Computed values

Formula, Space group, Case, Method, two-signed Seebeck coefficient S (T = 600 K) [uV/K]
SnGe4Te5, R3m, "temperature: 600, bands: hse06, doping: 19", "Boltzmann transport in two models of scattering (r2SCAN's bands fitted to HSE06's, with spin-orbit coupling)", -12